{"compound": "tetragonal UCe2Se4", "space_group": "#122", "method": "r²SCAN+rVV10", "net magnetic moment μ [μ_B/atom]": 0.9}
{"compound": "triclinic Ge4Se3S", "space_group": "#2", "method": "r²SCAN+rVV10", "net magnetic moment μ [μ_B/atom]": 0.0}
{"compound": "monoclinic MnTiO4", "space_group": "#14", "method": "r²SCAN+rVV10", "net magnetic moment μ [μ_B/atom]": 0.0}
{"compound": "PuMoF6", "space_group": "C2/m", "method": "r²SCAN+U", "net magnetic moment μ [μ_B/atom]": 1.0}
{"compound": "monoclinic Ni2CoTiSb4", "space_group": "#10", "method": "r²SCAN+rVV10", "net magnetic moment μ [μ_B/atom]": 0.0}
{"compound": "monoclinic Fe2FrCl7", "space_group": "#13", "method": "r²SCAN+U", "net magnetic moment μ [μ_B/atom]": 0.0}
{"compound": "trigonal Mg2K2Si2O7", "space_group": "#162", "method": "DFT-r2SCAN", "net magnetic moment μ [μ_B/atom]": 0.0}
{"compound": "rhombohedral PtFeO2", "space_group": "#166", "method": "r²SCAN+U", "net magnetic moment μ [μ_B/atom]": 0.0}